DFT results

According to r²SCAN, orthorhombic LaO3Y has a volume of the conventional unit cell (Z = 4) of 305.6 Å³ and a volume per atom of 15.28 Å³.
At the GGA-PBEsol level, monoclinic Ba4NiPt (C2/m, monoclinic) shows a unit-cell volume of 495.0 Å³ and a number of formula units Z of 2.
At the r²SCAN level, rhombohedral BiHf2P (R3m, rhombohedral) shows a unit-cell volume (hexagonal axes, 12 atoms) of 255.5 Å³ and a volume per atom of 21.29 Å³.
At the r²SCAN level, cubic ordered AlSb0.25As0.75 (P-43m, cubic) shows a volume of the conventional unit cell of 195.6 Å³ and a number of atoms in the cell of 8.
According to r2SCAN+U, tetragonal O4Ti3 (I41/a, tetragonal) has a volume of the unit cell of 331.2 Å³ and a number of atoms in the cell of 28.
According to HSE12s, trigonal CaLi2Pb2Y (P-3m1, trigonal) has a conventional cell volume (Z = 1) of 151.4 Å³.
At the r²SCAN level, triclinic Al10Ca3Te20Zn3 (P1, triclinic) shows a volume of the conventional unit cell of 1138 Å³ and a number of atoms in the cell of 36.
At the GGA-PBE level, monoclinic GeLiN3Si (Cc, monoclinic) shows a unit cell volume (24 atoms) of 254.9 Å³.
According to LDA, cubic MgS (F-43m, cubic) has a volume of the conventional unit cell (8 atoms) of 175.0 Å³ and a volume per atom of 21.87 Å³.
At the PET-OMAD-S (machine-learned potential) level, ReCu (P4/mmm) shows a unit-cell volume of 26.24 Å³ and a number of formula units Z of 1.
According to PET-OMat-S+D3(BJ) (machine-learned potential), trigonal HfS4Se6Sn4 (P3m1, trigonal) has a unit cell volume of 364.8 Å³ and a number of formula units Z of 1.
According to SevenNet-0 (machine-learned potential), Co3Al2 (P4/mmm) has a unit cell volume (Z = 2) of 116.0 Å³ and a volume per atom of 11.60 Å³.
According to r2SCAN+rVV10, 2H graphite (C) has a conventional cell volume of 34.58 Å³, a number of atoms in the cell of 4 and a volume per atom of 8.644 Å³.
At the PET-MAD-S 1.6 (machine-learned potential) level, hexagonal AgMgZn (P-6m2, hexagonal) shows a unit-cell volume (3 atoms) of 51.86 Å³.
According to GGA-PBEsol, orthorhombic CdHg2S2Se (Cmc21, orthorhombic) has a unit cell volume of 629.9 Å³ and a number of atoms in the cell of 24.
According to PET-OMat-S (machine-learned potential), tetragonal BiLi2NbSe6 (P4/m, tetragonal) has a cell volume (10 atoms) of 265.2 Å³.
According to GGA-PBE, antifluorite K2O has a cell volume of 272.0 Å³ and a number of formula units Z of 4.
According to r²SCAN, La6ScMg (P4/mmm) has a volume of the conventional unit cell of 276.5 Å³, a number of formula units Z of 1 and a volume per atom of 34.56 Å³.
According to PET-OMat-S (machine-learned potential), orthorhombic FeMnNiPt (Pmmm, orthorhombic) has a volume of the unit cell (4 atoms) of 51.74 Å³.
At the r2SCAN+rVV10 level, cubic LiPZn (F-43m, cubic) shows a unit cell volume (12 atoms) of 184.0 Å³.
According to GGA-PBEsol, orthorhombic MoPt2 (Immm, orthorhombic) has a cell volume V of 89.17 Å³ and a number of atoms in the cell of 6.
According to SevenNet-l3i5 (machine-learned potential), orthorhombic Mg2PSb3 (Cmc21, orthorhombic) has a unit cell volume of 790.2 Å³ and a number of formula units Z of 4.
At the r²SCAN level, orthorhombic Mg2O4Ti (Imma, orthorhombic) shows a unit cell volume (56 atoms) of 598.7 Å³.
At the r2SCAN+D3(BJ) level, simple cubic As (remark: doubtful: two programs disagree under rev-vdW-DF2) shows a cell volume V of 19.70 Å³, a number of atoms in the cell of 1 and a volume per atom of 19.70 Å³.